First-principles data

* Mo5CoPd3Pt in Pmm2, No. 25: HSE06 hybrid DFT volume of the unit cell (Z = 1) 145.9 Å³
* ordered CsTe0.75Se0.25 in Pm, No. 6: r2SCAN meta-GGA unit-cell volume (8 atoms) 356.5 Å³